PBE+D3(BJ) predicts that HgMgSeTe in No. 25 has a unit cell volume of 123.8 Å³ and a number of atoms in the cell of 4.
GAM gives AgAu₅Cu₁₀ in No. 71 a unit cell volume of 480.5 Å³ and a number of formula units Z of 2.
GGA-PBEsol gives La₂Ir₃Ga in No. 166 a unit cell volume (hexagonal axes, 18 atoms) of 335.3 Å³ and a volume per atom of 18.63 Å³.
MACE-MPA-0 (machine-learned potential) predicts that Ni₂GeSi in No. 123 has a unit cell volume of 51.04 Å³, a number of formula units Z of 1 and a volume per atom of 12.76 Å³.
r²SCAN gives Sr2SeTe in R-3m a unit cell volume (hexagonal axes) of 409.9 Å³ and a number of formula units Z of 3.
r²SCAN gives Nb₄Si₃ in No. 139 a unit cell volume of 224.1 Å³ and a number of formula units Z of 2.
GGA-PBEsol predicts that Ni₂BiSbAsP in No. 4 has a unit cell volume (Z = 2) of 211.1 Å³ and a volume per atom of 17.59 Å³.
r²SCAN gives Zr₃Pt₃In₂Sb in No. 44 a unit cell volume of 391.7 Å³ and a number of atoms in the cell of 18.